First-principles data

C₁₂H₈S₄ in #2 was studied in r2SCAN+rVV10, where its volume of the unit cell equals 277.0 Å³ and its number of formula units Z equals 1.

Within DFT-LDA, ordered CdS₀.₈Se₀.₂ in #119 is found to have a volume of the unit cell of 494.6 Å³ and a number of atoms in the cell of 20.

Within r2SCAN+D3(BJ)-ATM, KScO2 in P63/mmc is found to have a volume of the unit cell of 108.0 Å³ and a number of formula units Z of 2.

Within DFT (r2SCAN), Y3MoN5 in P4/nmm is found to have a volume of the unit cell of 275.9 Å³ and a number of atoms in the cell of 18.